Compound, Symmetry, System, Method, Zero phonon line (hole capture at charge 0) [eV], Classical barrier to nonradiative capture (hole capture at charge 0) [eV]
Ba5Pt2O9, "P321, trigonal", H in an interstitial position, r2SCAN with HSE06 band edges, 2.10, 0.09